| formula | space group | case | functional | transition level above valence band (+1/0) [eV] | transition level below conduction band (+1/0) [eV] |
|---|---|---|---|---|---|
| GaZn2O2N | Cmc2_1 | gallium on the zinc site (Ga_Zn) | HSE06 | 2.61 | 0.03 |